Calculated properties

Within r2SCAN, BaIrIn [P2_1/c] is found to have an energy above hull (E_hull) of 96 meV per atom, a cohesive energy (E_coh) of 4.27 eV/atom, a DOS at E_F of 0.44 per eV per atom, a Sommerfeld parameter γ from the bare DOS at E_F of 3.12 mJ/(mol K²), a density ρ of 8.23 g cm⁻³ and a SOC-corrected formation energy of -0.402 eV/atom.